First-principles data

compound  symmetry  case  method  remark  result  measured
Am2CCl2N2  No. 12  -  r²SCAN  -  main component Vzz of the EFG tensor at Cl 1.23 ×10²¹ V/m²; asymmetry parameter of the electric field gradient at Cl 0.10; absolute value of eQV_zz/h at the chlorine nucleus 2.43 MHz; highest Cl NQR frequency 1.22 MHz  -
K4LiO8Rh3  No. 166  -  HSE06  -  computed band gap 1.07 eV  -
Ag3CuS2  I41/amd  -  MS2  -  formation energy 0.00 eV/atom  -
CuFeV2O7  C2  -  r2SCAN+U  -  main component Vzz of the EFG tensor at Cu 3.87 ×10²¹ V/m²; asymmetry parameter of the electric field gradient at Cu 0.19; absolute value of eQV_zz/h at the copper nucleus 20.6 MHz; highest Cu NQR frequency 10.3 MHz; main component Vzz of the EFG tensor at Fe 3.01 ×10²¹ V/m²; asymmetry parameter of the electric field gradient at Fe 0.01  -
AgBr6PbTl2  No. 14  -  r2SCAN+rVV10  -  density of states at the Fermi level 0.24 per eV per atom  -
Ca2NiRh4Sb3  No. 115  -  r²SCAN  -  incompressibility 116 GPa  -
AgBiCr2O8  No. 82  Mo_Cr center (site 1 of 2), 1 of 8 replaced  PBEsol  -  substitution energy E_sub -0.96 eV  -
Au3Cu2  No. 71  -  r²SCAN  -  electronic density of states near the Fermi level (within about 0.2 eV) 0.262 states/eV per atom  -
Ba2LuNbO6  Fm-3m  -  HSE06  -  computed Eg (direct) 4.53 eV  -
As2CaMgSn  No. 36  -  r2SCAN+rVV10  -  energy above the convex hull 89 meV atom⁻¹; cohesive energy of the solid 3.52 eV/atom; crystallographic density Dx 4.29 g/cm^3; formation enthalpy with spin-orbit coupling -0.792 eV/atom  -
Ag2HfTe4Tl2  No. 12  -  r2SCAN shifted to the HSE06 gap+SOC  -  computed energy difference ΔE (absorption onset minus band gap) 0.05 eV; E_onset (direct absorption, α = 10/μm) 1.63 eV; 589 nm absorption coefficient due to k-conserving transitions 35 per μm; ideal solar cell efficiency for a 0.5 μm thick absorber with direct absorption only 15.9 %  -
TiCo2Ge  Pm-3m  -  PBEsol  -  net magnetic moment μ 0.41 μB per atom  TiCo2Ge (Fm-3m): saturation moment per atom = 0.5 μB (low temperature compared to Tc, SQUID magnetometry)
Ge-fresnoite (barium titanium germanate)  No. 100  conduction-band electrons  r2SCAN+SOC  -  S (300 K, doping 1e+18 cm⁻³) -694 uV/K; S (300 K, doping 1e+19 cm⁻³) -495 uV/K; S (300 K, doping 1e+20 cm⁻³) -298 uV/K; S (300 K, doping 1e+21 cm⁻³) -110 uV/K  -
RuTcTi2  No. 225  -  r²SCAN  -  absorption cross section per unit volume of a small sphere in water from 400 to 700 nm 6.6 μm²/μm³; absorption cross section per unit volume of a small sphere in water from 700 to 1350 nm 5.2 μm²/μm³  -
B4Os4Pr  No. 86  -  r²SCAN  -  main component Vzz of the EFG tensor at B 1.45 ×10²¹ V/m²; absolute value of eQV_zz/h at the boron nucleus 1.43 MHz; highest B NQR frequency 0.732 MHz  -
CoGeRh4Zn2  No. 123  -  r²SCAN  -  cell volume per atom 13.2 Å³ per atom  -
AgAu6Al  P4/mmm  -  r²SCAN  -  imaginary dielectric function ε2 (interband only) at 3 eV 8.8; imaginary dielectric function ε2 (interband only) at 5 eV 4.5  -
A15 SnZr3(211) surface  -  -  r²SCAN  -  work function Φ 3.61 eV  -
S2Se2SnZn3  No. 35  -  PBEsol+D3(BJ)  doubtful: it relaxed to a cell whose proportions differ from the given one's by over 8%  wavenumber of the lowest-lying optical phonon at the Brillouin zone centre (negative if imaginary) 51.67 cm⁻¹  -
F6HgLaNa  No. 143  -  r²SCAN  -  electron effective mass mn* (density of states) 0.69 m0; effective DOS Nc (T = 300 K) 1.5e+19 cm^-3; energy separation to the next conduction band 3.11 eV; mh* 6.4 m0; mh* (DOS) 14 m0; Nv at 300 K 1.2e+21 cm^-3  -
InRu5Si4  No. 123  -  r²SCAN  -  imaginary dielectric function ε2 (interband only) at 0.5 eV 43; imaginary dielectric function ε2 (interband only) at 0.75 eV 27; imaginary dielectric function ε2 (interband only) at 1 eV 17; imaginary dielectric function ε2 (interband only) at 1.25 eV 12; imaginary dielectric function ε2 (interband only) at 1.5 eV 13; imaginary dielectric function ε2 (interband only) at 2 eV 14  -
La3N6Ni2  No. 139  under 1.5 GPa  r²SCAN  doubtful: the average over energy may be far from the value at the Fermi level itself, and can even change the other way  electronic density of states near the Fermi level (within about 0.4 eV) 0.537 states/eV per atom  -
Pm-3m Pd3Sn(111) on F-43m BAs(111)A, fit 3  -  -  r2SCAN+rVV10 with HSE06 band edges  this method failed a lab check: a barrier's change between two metals on one substrate  Ec − EF at the interface 1.25 eV; EF − Ev at the interface 0.504 eV  -
Cl6ORu2  No. 12  -  the Bethe-Salpeter equation for an X-ray absorption spectrum (on r2SCAN's bands)  -  BSE absorption cross-section at the first O K-edge peak 5.57 Mb  -
β-hafnium nitride iodide  -  -  HSE06+SOC  -  intrinsic S at 900 K 146 uV/K  -
Ca2Ge4MnPd3  No. 115  -  r²SCAN  -  shear modulus μ 28.5 GPa; E 77.4 GPa; Poisson's coefficient ν 0.36; crystallographic density Dx 6.56 g/cm^3; K 89.6 GPa; universal anisotropy 0.43  -
AlCu  No. 10  -  r²SCAN  -  electronic density of states near the Fermi level (within about 0.2 eV) 0.302 states/eV per atom; orientationally averaged unscreened plasma frequency 6.827 eV; ρ0λ averaged over transport directions 10.41 10⁻¹⁶ Ω m²  -
chalcopyrite silver indium disulfide  No. 122  -  r2SCAN+D3  -  computed Eg (direct) 0.84 eV  band gap = 1.9 eV (chalcopyrite)
Al5AsBi2P2  No. 119  -  mBEEF  -  electron band mass 0.25 m0  -
film of Pt3Be on Al2O3  -  -  r²SCAN  a learned potential made the glass; this method failed a lab check: effective work function on HfO₂  EWF 5.21 eV  -
InN2Zr4  No. 63  -  r²SCAN  -  crystallographic density Dx 7.27 g/cm^3; signed distance to the hull of all other phases (positive above) 87 meV atom⁻¹; cohesive energy of the solid 6.19 eV/atom; electronic density of states at the Fermi level N(EF) 0.36 per eV per atom  -
Au2RhY(100) surface  No. 139  4.0 Å thick layer  r²SCAN  doubtful  electronic density of states near the Fermi level (within about 0.2 eV) 0.490 states/eV per atom  -